Calculated properties

With r2SCAN, we obtain for vacancy-ordered double perovskite cesium hafnium bromide (Fm-3m) an average volume per atom of 36.7 Å³ per atom.
Calculations on ScGeSe (P4/nmm) with r2SCAN yield an electron–phonon mass-enhancement parameter λ of 0.57, a share of the total EPC constant due to the three lowest-frequency phonon branches of 33 %, a superconducting transition temperature of 2.2 K, a Tc^aniso of 2.8 K, a McMillan Tc of 2.4 K and a Tc^AD of 2.4 K.